First-principles data

Formula & Space group & Case & Theory & Result \\
\hline
Cu$_3$Ba$_2$ & R-3m, No. 166 & - & r²SCAN & ρλ figure of merit for c-axis transport 19.58 10⁻¹⁶ Ω m² \\
AgAl$_3$Ba$_2$ & R-3m, No. 166 & - & r²SCAN & ρλ figure of merit for c-axis transport 15.31 10⁻¹⁶ Ω m² \\
AgNi$_4$Zr & F-43m, No. 216 & +2.4% biaxial strain in the (001) plane & GGA-PBEsol & ρλ figure of merit for c-axis transport 11.86 10⁻¹⁶ Ω m²; strain energy E$_s$ 13.57 meV per atom; average in-plane normal stress (+ tensile, − compressive) 6.790 GPa \\
VAgGe & P4/nmm, No. 129 & on the lattice of MgVGe & r²SCAN & ρλ figure of merit for c-axis transport 17.77 10⁻¹⁶ Ω m² \\
NiAgP & I4/mmm, No. 139 & - & GGA-PBEsol & ρλ figure of merit for c-axis transport 26.21 10⁻¹⁶ Ω m² \\
Al$_3$Pt$_2$Sc & P6/mmm, No. 191 & - & r²SCAN & ρλ figure of merit for c-axis transport 12.97 10⁻¹⁶ Ω m² \\
Ru$_3$Nb$_2$Ca & P4/mmm, No. 123 & - & r²SCAN & ρλ figure of merit for c-axis transport 30.72 10⁻¹⁶ Ω m² \\
Al$_2$GaZnAg & I4mm, No. 107 & - & GGA-PBEsol & ρλ figure of merit for c-axis transport 33.13 10⁻¹⁶ Ω m² \\
YAu5 & P-62m & - & GGA-PBEsol & ρλ figure of merit for c-axis transport 10.01 10⁻¹⁶ Ω m²; VRH Poisson's ratio 0.411; longitudinal sound velocity v$_l$ (polycrystalline) 3.265 km s⁻¹; isotropic aggregate V$_S$ 1.270 km s⁻¹; Debye temperature Θ$_D$ from the average sound velocity 162.3 K \\
Nb$_3$TiC$_2$ & P3m1, No. 156 & - & r²SCAN & ρλ figure of merit for c-axis transport 15.12 10⁻¹⁶ Ω m² \\
Ag$_2$InAu$_2$Sb & P-4m2, No. 115 & - & GGA-PBEsol & ρλ figure of merit for c-axis transport 17.32 10⁻¹⁶ Ω m² \\
LaCuZnGe2 & I-4m2 & - & GGA-PBEsol & ρλ figure of merit for c-axis transport 14.52 10⁻¹⁶ Ω m² \\